First-principles data

| Crystal | Symmetry | Functional | Result |
|---|---|---|---|
| NaGeB3 | Cmcm | r²SCAN | volume of the unit cell (40 atoms) 498.4 Å³; volume per atom 12.46 Å³ |
| hexagonal La4Sb2O3 | P-6m2, hexagonal | PBE | volume of the unit cell (Z = 1) 227.3 Å³ |
| trigonal YGeTe3 | P-31c, trigonal | r²SCAN | volume of the unit cell 706.6 Å³; number of atoms in the cell 20 |
| tetragonal CsRb2MnO4 | I-4, tetragonal | PBEsol | volume of the unit cell 365.6 Å³; number of atoms in the cell 16 |
| orthorhombic Ga4BSbAs4 | Imm2, orthorhombic | r²SCAN | volume of the unit cell 438.2 Å³; number of atoms in the cell 20 |
| monoclinic IrMnS4 | P21/c, monoclinic | MACE-MPA-0 (machine-learned potential) | volume of the unit cell (12 atoms) 173.4 Å³; volume per atom 14.45 Å³ |
| orthorhombic FeCo3Ni4B4 | Amm2, orthorhombic | PET-OMat-S (machine-learned potential) | volume of the unit cell 208.7 Å³; number of atoms in the cell 24 |
| tetragonal KNaNbOF5 | P4/nmm, tetragonal | PBEsol | volume of the unit cell 301.1 Å³; number of formula units Z 2; volume per atom 16.73 Å³ |
| Sc2CuSi3 | Fmmm | r²SCAN | volume of the unit cell 788.6 Å³; number of atoms in the cell 48; volume per atom 16.43 Å³ |
| monoclinic Zr2PtGe2 | C2/m, monoclinic | PET-MAD-S 1.6 (machine-learned potential) | volume of the unit cell 363.6 Å³; number of formula units Z 4 |
| trigonal BaSrAg2P2 | P-3m1, trigonal | HSE06 | volume of the unit cell (6 atoms) 148.6 Å³; volume per atom 24.76 Å³ |
| rhombohedral Ga | R-3m, rhombohedral | BEEF-vdW | volume of the unit cell (hexagonal axes) 847.7 Å³; number of atoms in the cell 36 |
| rhombohedral CoGa4 | R-3m, rhombohedral | r²SCAN | volume of the unit cell (hexagonal axes) 248.4 Å³; number of atoms in the cell 15 |
| orthorhombic Ga4P3Sb | Amm2, orthorhombic | WC | volume of the unit cell 359.3 Å³; number of formula units Z 2 |
| tetragonal Zr2VAu | P4/mmm, tetragonal | r²SCAN | volume of the unit cell 75.72 Å³; number of atoms in the cell 4; volume per atom 18.93 Å³ |
| rhombohedral SrBi2TiO6 | R3, rhombohedral | LDA+U | volume of the unit cell (hexagonal axes) 431.7 Å³; number of formula units Z 3; volume per atom 14.39 Å³ |
| BiSbS4 | Cmc21 | vdW-DF-cx | volume of the unit cell 561.1 Å³; number of atoms in the cell 24 |
| orthorhombic MnPd5 | Amm2, orthorhombic | PET-OMat-S (machine-learned potential) | volume of the unit cell (12 atoms) 182.3 Å³; volume per atom 15.19 Å³ |
| rhombohedral MgZnS2 | R3m, rhombohedral | r²SCAN | volume of the unit cell (hexagonal axes) 252.5 Å³; number of atoms in the cell 12 |
| monoclinic In3Al3As4P2 | Cm, monoclinic | r²SCAN | volume of the unit cell 590.8 Å³; number of formula units Z 2 |
| Rb2CuPd2S4 | C2/m | r²SCAN+rVV10 | volume of the unit cell 1709 Å³; number of atoms in the cell 72 |
| Ni2Si5 | P4/mmm | MACE-MPA-0 (machine-learned potential) | volume of the unit cell 190.1 Å³; number of atoms in the cell 14 |
| tetragonal CaLiBi | I4/mmm, tetragonal | OFR2 | volume of the unit cell (12 atoms) 322.1 Å³; volume per atom 26.84 Å³ |
| rhombohedral Mg2In3GaO8 | R-3m, rhombohedral | PBEsol | volume of the unit cell (hexagonal axes) 513.2 Å³; number of atoms in the cell 42 |